Computed values

Crystal & Symmetry & Case & Functional & Remark & Result & experiment \\
\hline
B2NP & P-4m2 & -2% uniaxial strain along [001] & r2SCAN meta-GGA & - & average volume per atom 8.6 Å³/atom & - \\
Ta3ZnMg4N8 & R-3m, rhombohedral & - & r2SCAN meta-GGA & - & shear modulus μ 142 GPa; Young's modulus (Y) 349 GPa; lateral contraction ratio ν 0.23; ρ 8.18 g cm⁻³; bulk modulus −V(∂P/∂V) 214 GPa; A^U 0.29 & - \\
Ga2La3Ge3 & I4cm, tetragonal & - & r2SCAN meta-GGA & - & Im ε_inter at ħω = 0.5 eV 42; Im ε_inter at ħω = 0.75 eV 33; Im ε_inter at ħω = 1 eV 36; Im ε_inter at ħω = 1.25 eV 35; Im ε_inter at ħω = 1.5 eV 28; Im ε_inter at ħω = 2 eV 19 & - \\
AgCsBr2 & Cmcm, orthorhombic & - & r2SCAN meta-GGA & - & bulk modulus B 19 GPa & - \\
Y2Rh2Ga & Immm & - & r2SCAN meta-GGA & - & bulk modulus B 114 GPa & - \\
glassy silicon calcium oxynitride (Si0.94Ca0.06O0.739N0.801) & - & - & r²SCAN+rVV10 & a learned potential made the glass & mass density 2.83 g cm⁻³ & - \\
MnPS3 & C2/m & - & r²SCAN+rVV10 & - & mean Mn on-site force constant 68 N/m; mean P on-site force constant 380 N/m; mean S on-site force constant 153 N/m & - \\
RuTa2N3 & P-62m, hexagonal & (10-10) face, 4.4 Å film & DFT (PBEsol) & - & E_surf 3.40 J m-2 & - \\
AmKAsS4 & P2_1/m, monoclinic & - & r²SCAN+rVV10 & - & net spin moment 0.00 μB per atom & - \\
C12H24Cl2N4NiO18Sr2 & P-1, triclinic & - & r²SCAN+U+rVV10 & - & formation enthalpy -0.99 eV atom⁻¹ & - \\
ZrCs2IBr5 & I4mm, tetragonal & - & r²SCAN+rVV10 & - & E_hull 7 meV/atom; atomization energy per atom 3.67 eV atom⁻¹; ρ 4.46 g cm⁻³; energy of formation including the spin-orbit interaction -1.838 eV atom⁻¹ & - \\
InGa7O12 & P-1 & Mg on Ga's site, site 2i at 0.28 0.04 0.04 & r²SCAN with HSE06 band edges & further charges may be stable & ZPL (e⁻ capture at q = 0) 2.60 eV; relaxation energy for electron capture in charge state 0 1.11 eV; mean phonon energy ħω for electron capture at q = 0 59 meV; lower-bound estimate of the Huang–Rhys parameter S for electron trapping in charge state 0 18.9; classical electron capture barrier for charge state 0 0.50 eV; peak emission energy E_em for electron capture at charge 0 (if radiative) 1.49 eV & - \\
CoGaV3Se8 & R3m & - & r2SCAN meta-GGA & - & upper limit of the phonon spectrum 338 1/cm; average phonon frequency ⟨ω⟩ 177 1/cm; first-moment Debye temperature 340 K; largest phonon DOS gap 29 1/cm; energy of zero-point lattice vibrations 32.9 meV/atom; c_v at 298 K 0.331 kJ/(kg K) & - \\
La12InSi5 & Immm & - & r2SCAN meta-GGA & - & occupation n_5d per La atom 2.2; normalized first moment of the occupied La 5d projected density of states about E_F -1.42 eV; occupation n_4f per La atom 0.1; normalized first moment of the occupied La 4f projected density of states about E_F -1.15 eV; occupation n_5s per In atom 1.2; normalized first moment of the occupied In 5s projected density of states about E_F -5.11 eV & - \\
FePdSrF6 & P-31c, trigonal & - & PBE+U & - & calculated band gap on the k-point mesh, which may exceed the true gap (0 if below 0.1 eV) 0.00 eV & - \\
LiClO4 & Pnma & - & r2SCAN meta-GGA & has imaginary modes & electronic dielectric constant 2.31; index of refraction (n) 1.52; double refraction 0.004; below-bandgap Fresnel reflectance 0.043; electronic dipole polarizability 5.13 Å³ per formula unit; highest infrared-active longitudinal optical mode frequency 1220 1/cm & - \\
fluorite-type SrF2 & - & (110) face & r2SCAN meta-GGA & - & E_surf 0.59 J m-2 & SrF2 (fluorite, Fm-3m): surface energy 0.356 J/m² (controlled cleavage) \\
SnZn2Rh4Co & P4/mmm, tetragonal & - & r2SCAN meta-GGA & - & plasma energy 3.98 eV; Fermi velocity v_F (rms) 5.63 ×10⁵ m/s; bulk resistivity × electron mean free path 21.1 ×10⁻¹⁶ Ω m²; lowest Drude plasma frequency 3.79 eV; plasma frequency along the direction where it is highest 4.08 eV; ρλ product along the best axis 19.1 ×10⁻¹⁶ Ω m² & - \\
Al2SrSi2O8 & P2_1/c, monoclinic & - & r2SCAN meta-GGA & - & calculated min. direct gap 5.57 eV & - \\
Ga6P5Sb & P3m1, trigonal & Sn substitutional on Ga (site 2 of 6), 1 in 24 & r2SCAN meta-GGA & doubtful: the moment doesn't fit the electron count, so bands are partly filled on this k-mesh & cell spin magnetic moment 0.555 Bohr magnetons; largest local magnetic moment (spin contribution) 0.050 Bohr magnetons & - \\
Ag2Ru2La7 & Imm2, orthorhombic & recoil-free γ-ray resonance absorption by ruthenium-99 & r2SCAN meta-GGA & - & Ru IS vs. Ru metal 0.17 mm/s; nuclear quadrupole coupling constant of ruthenium -0.52 mm/s; principal component of the electric field gradient at the ruthenium site -6.66 ×10²¹ V/m²; EFG asymmetry (Ru) 0.84 & - \\
Ba5Si2N6 & P212121 & Ba vacancy, site 4a at 0.17 0.74 0.23 & HSE06 hybrid DFT & - & ε(1−/2−) − E_v 0.80 eV; E_c − ε(1−/2−) 1.68 eV & - \\
In5PBi2Sb2 & C2/m, monoclinic & - & r2SCAN meta-GGA & - & softest optical mode frequency at q = 0 (negative if unstable) -26.28 1/cm & - \\
kesterite-type SnZnCu2S4 & - & (110) face, top layer S, then CuZn & r2SCAN meta-GGA & - & work function φ 5.66 eV & SnZnCu2S4 (I-4): work function 4.68 eV (single crystal, slight residual surface contamination, XPS) \\
ZnRhLa3 & C2/m, monoclinic & - & r2SCAN meta-GGA & - & La 5d partial density of states at the Fermi level per eV per La atom 0.80; La 4f partial density of states at the Fermi level per eV per La atom 0.097; Rh 4d partial density of states at the Fermi level per eV per Rh atom 0.20; Zn 3d partial density of states at the Fermi level per eV per Zn atom 0.012 & - \\
MoO3 & Pc, monoclinic & - & r²SCAN+rVV10 & - & calculated band gap of the monolayer 0.00 eV & - \\
Zn3Ru2La2 & C2/m, monoclinic & - & r2SCAN meta-GGA & - & average net Bader charge per La atom 1.28 e; average net Bader charge per Ru atom -1.00 e; average net Bader charge per Zn atom -0.19 e & - \\
1L-MoSeTe/1L-In2Se3-tet & - & - & r²SCAN+rVV10 with HSE06 band edges & - & band offset CBM(top layer) − CBM(bottom layer) 0.559 eV & - \\
TiCr3K3O8 & R-3m, rhombohedral & - & r²SCAN+U & - & E_hull 20 meV/atom; ρ 3.92 g cm⁻³ & - \\
TaFe2 & P63/mmc & (10-11) surface, ending in 2 Fe over Fe & r2SCAN meta-GGA & - & work function φ 4.27 eV & - \\
GaCo4Ge3 & R3, rhombohedral & - & OFR2 & - & formation enthalpy -0.19 eV atom⁻¹ & - \\
VTiLi2O5 & P4/nmm, tetragonal & - & r²SCAN+U & - & formation enthalpy -2.71 eV atom⁻¹ & - \\